- monoclinic Ca<sub>3</sub>Cu<sub>2</sub>Zn<sub>4</sub> (#12): r²SCAN ε<sub>2</sub>^inter(3 eV) 4.5, ε<sub>2</sub>^inter(5 eV) 3.6
- hexagonal Ba<sub>2</sub>Ga<sub>3</sub>Ir (#194): r²SCAN perceptual lightness L* 72, a* 5, CIELAB yellow-blue coordinate b* 1, C* 5
- cubic F<sub>6</sub>NbZr (#225), in the TiNbF<sub>6</sub> lattice: PBEsol (remark: doubtful: a missing or small moment may come from starting with too little spin, or none) density of electronic states g(E) within roughly 0.2 eV on either side of the Fermi level 0.840 states/eV per atom
- tetragonal ordered Ga<sub>0.5</sub>Al<sub>0.5</sub>P (#115), interstitial H (H<sub>i</sub>): r²SCAN binding energy (BE) of one additional H atom -1.88 eV, relaxation volume of one H interstitial 9.2 Å^3, net cell magnetic moment change ΔM for one added H atom 0.00 Bohr magnetons
- orthorhombic Fe<sub>2</sub>O<sub>7</sub>Sr<sub>3</sub> (#63): r²SCAN heat of formation -2.4 eV/atom
- L21 AlCo<sub>2</sub>Fe, As-for-Al substitution (As<sub>Al</sub>), 1 of 8 replaced: HISS density of electronic states g(E) within roughly 0.4 eV on either side of the Fermi level 0.269 states/eV per atom, spin polarisation in the vicinity of the Fermi level -6.90 %, net magnetic moment of the simulation cell (spin only) 42.09 Bohr magnetons, largest single-site spin moment (m<sub>max</sub>) 3.260 Bohr magnetons
- orthorhombic B<sub>2</sub>Nb<sub>2</sub>Ru (#71): r²SCAN volume-normalised absorption cross-section of a small spherical particle in water over 400–700 nm 12 μm²/μm³, volume-normalised absorption cross-section of a small spherical particle in water over 700–1350 nm 4.6 μm²/μm³
- HfTa3C4 (R-3m), (01-18) surface: the study of adsorption in HSE06+D4 (starting from r2SCAN's structures) O adsorption energy (HSE06+D4) -0.16 eV
- Cd3Te2Se (Cc): r²SCAN (remark: signs depend on the cell's orientation) second-order nonlinear coefficient d<sub>33</sub> -66.3 pm/V, second-order nonlinear coefficient d<sub>12</sub> -46.6 pm/V, second-order nonlinear coefficient d<sub>11</sub> 46.2 pm/V, second-order nonlinear coefficient d<sub>32</sub> 33.0 pm/V, second-order nonlinear coefficient d<sub>31</sub> 32.4 pm/V, second-order nonlinear coefficient d<sub>13</sub> -0.23 pm/V
- tetragonal AuFeHfSi<sub>2</sub> (#119): r²SCAN atomic volume 15 Å3/atom
- TiV2 (I4/mmm), (001) surface: r²SCAN γ<sub>surf</sub> 2.1 J/m^2
- orthorhombic GeLa<sub>2</sub>N<sub>5</sub>Nb (#36): r²SCAN electron effective mass m* 0.54 m₀
- orthorhombic Rh<sub>3</sub>SbTe<sub>5</sub> (#62): r2SCAN+rVV10 crystal density 8.41 g cm⁻³, decomposition energy ΔE<sub>d</sub> (compound minus competing phases) 8 meV atom⁻¹, cohesive energy 4.14 eV/atom, N(E<sub>F</sub>) 0.15 per eV per atom
- TaWGeSi3 (P4mm): r2SCAN+SOC density of electronic states g(E) within roughly 0.4 eV on either side of the Fermi level 0.220 states/eV per atom
- Nb<sub>0.75</sub>Ta<sub>0.25</sub>ON (#14), random solid solution: r²SCAN mixing enthalpy 0.1 meV atom⁻¹, Ω (regular solution model) 0.001 eV per shared site, crystal density 7.49 g cm⁻³, relative volume deviation from Vegard's law 0.0 %
- TiPtGa2 (Cmcm): r²SCAN closest Ga–Ga contact distance 2.49 Å, Pt–Ga nearest-neighbor distance 2.51 Å, Ti–Pt nearest-neighbor distance 2.72 Å
- trigonal Pt<sub>3</sub>Se<sub>7</sub>TeTi (#156), at 1 GPa: MN15-L computed band gap 0.0 eV
- cubic InMgSr<sub>2</sub> (#225): r²SCAN density of states at the Fermi energy 0.65 per eV per atom
- orthorhombic BK<sub>2</sub>O<sub>3</sub>Tl (#59): r²SCAN atomic volume 18 Å3/atom
- tetragonal Bi<sub>3</sub>CaPd<sub>12</sub> (#123): r²SCAN computed band gap including spin-orbit coupling 0.00 eV
- rhombohedral O<sub>2</sub>TlY (#166), temperature: 300, carriers: electrons, doping: 19: r2SCAN's bands with HSE06's correction to the gap (with spin-orbit coupling) computed band gap including spin-orbit coupling 2.20 eV
- orthorhombic Y<sub>3</sub>Zn<sub>11</sub> (#71): r²SCAN Y RMS displacement per axis at 0 K 0.041 Å, Zn RMS displacement per axis at 0 K 0.047 Å
- cubic Fe<sub>5</sub>O<sub>12</sub>Y<sub>3</sub> (#230): r2SCAN+U on-site magnetic moment m_O 0.07 Bohr magnetons; vs measured: ordered moment = 0.032 μB (garnet, for O, 298 K, polarized neutron diffraction)
- tetragonal Al<sub>4</sub>Ni<sub>5</sub>Ti (#123): r²SCAN Bader volume averaged over Ti sites 10.3 Å^3, Bader volume averaged over Ni sites 17.4 Å^3, Bader volume averaged over Al sites 5.8 Å^3
- orthorhombic MgO<sub>4</sub>RhSc (#74), (101) facet, terminated by a half layer of Sc, with Mg beneath: r²SCAN occupied surface-state energy relative to the VBM 0.36 eV, depth of empty surface states below the conduction band minimum 0.13 eV, directionally averaged tensile surface stress -1.2 N/m
- orthorhombic ordered Sr<sub>0.25</sub>Ba<sub>0.75</sub>S (#65): LDA (remark: doubtful: it includes the strain energy of another functional's geometry) heat of formation -2.2 eV/atom
- monoclinic F<sub>4</sub>SbTl (#5), in the TlAsF<sub>4</sub> lattice: r²SCAN average nearest-neighbour interatomic distance 2.117 Å, ⟨d<sub>NN</sub>⟩ (Sb site, 4-fold coordination) 2.012 Å
- monoclinic AlGa<sub>2</sub>InN<sub>2</sub>Sb<sub>2</sub> (#6): PBEsol softest optical mode frequency at q = 0 (negative if unstable) 36.13 cm^-1
- orthorhombic Ga<sub>2</sub>O<sub>4</sub>V (#74): PBEsol atomic volume 11 Å3/atom
- tetragonal AuCaGa<sub>2</sub>Pd (#129): r²SCAN occupation n_4d per Pd atom 9.3, occupied Pd 4d band center relative to the Fermi level -3.53 eV, occupation n_5d per Au atom 9.6, occupied Au 5d band center relative to the Fermi level -5.35 eV, occupation n_4s per Ga atom 1.3, occupied Ga 4s band center relative to the Fermi level -6.53 eV
- Ac4N2Se2S (C2/m): HSE06 computed lowest direct bandgap 1.80 eV, computed band gap including spin-orbit coupling 1.72 eV, computed lowest direct bandgap including spin-orbit interaction 1.77 eV
- amorphous O-La (40 at.% La, balance O), In-for-La substitution (In<sub>La</sub>), site average: HSE06 (remark: this method missed its lab check; a learned potential made the glass) vertical level position in the gap measured from E<sub>V</sub>, charge change +1 to 0 2.29 eV, unrelaxed charge transition level, energy below E<sub>CBM</sub>, +1 → 0 in the +1 geometry 2.42 eV, vertical level position in the gap measured from E<sub>V</sub>, charge change -1 to 0 1.79 eV, unrelaxed charge transition level, energy below E<sub>CBM</sub>, -1 → 0 in the -1 geometry 2.94 eV, vertical level position in the gap measured from E<sub>V</sub>, charge change -1 to -2 4.13 eV, unrelaxed charge transition level, energy below E<sub>CBM</sub>, -1 → -2 in the -1 geometry 0.60 eV